formula & symmetry & method & remark & net moment m per formula unit [μB] \\
\hline
Cd$_{15}$MnO$_{16}$ & Im$\bar{3}$m & HSE06 & the magnetic order is undecided & 5.00 \\
ScIrMo4O12 & Cmm2 & r2SCAN+U & the magnetic order is undecided & 6.00 \\
Na$_{2}$TiAs$_{2}$ & Ibam & r2SCAN+rVV10 & - & 0.00 \\
Cs1 Gd1 Ni1 S3 & P2$_{1}$/m & r2SCAN+rVV10 & - & 0.00 \\
MnGe$_{4}$SSe$_{4}$ & R3m & HSE06 & not the ground state & 5.0 \\
S$_{2}$O$_{7}$I$_{6}$Cl$_{4}$ & P1 & r2SCAN+D4 & - & 0.00 \\
Sc$_{5}$O$_{2}$ & C2/m & PBEsol & - & 0.00 \\
KMnP & P4/nmm & LDA & not the ground state & 1.60 \\
Zn$_{2}$OSe & I$\bar{4}$2d & r2SCAN & - & 0.00 \\
HfZrAsTe & R3m & r2SCAN+rVV10 & - & 0.00 \\
SrLaH$_{4}$ & P4/mmm & r2SCAN & - & 0.00 \\
Cu2RhO2F & P-1 & r2SCAN & the magnetic order is undecided & 0.2 \\
SrIr2P2 & P3121 & PBE & - & 0.00 \\
LaLuCuSbTe$_{2}$ & Cmcm & r2SCAN+rVV10 & - & 0.00 \\
CuVCl$_{3}$ & P6$_{3}$/m & r2SCAN+rVV10 & - & 0.00 \\
double perovskite Sr$_{2}$ScOsO$_{6}$ & - & r2SCAN+rVV10 & - & 0.00 \\
collinsite (Ca$_{2}$Mg(PO$_{4}$)$_{2}$·2H$_{2}$O) & - & r2SCAN+rVV10 & - & 0.00 \\
CrV$_{2}$O$_{6}$ & P4$_{2}$/mnm & r2SCAN+U & - & 4.00 \\
Ba$_{3}$CaNd$_{2}$Zn$_{12}$ & Imm2 & r2SCAN & 4f moments left out & 0.00 \\
Co4Fe3Cr5S16 & P2 & r2SCAN & - & 11.98 \\
Np$_{2}$Se$_{5}$ & P4$_{2}$/nmc & v2-sregTM & doubtful: the k-mesh, or the interpolation on it, may be too coarse & 6.18 \\
TaSi$_{2}$N$_{4}$ & R3m & r2SCAN & - & 0.00 \\
NiVF$_{4}$ & Pmna & r2SCAN+U & the magnetic order is undecided & 1.00 \\
MgNiRh4Al2 & P4/mmm & r2SCAN & - & 2.28 \\